[r²SCAN+U] MgMnNiO12Ti4Zn [P1]: free energy of adsorbed OH = 0.82 eV, overpotential of oxygen evolution = 0.46 V, free energy of the step from OH to O = 1.69 eV, distance from 1.6 eV of the free energy of the step from OH to O = 0.09 eV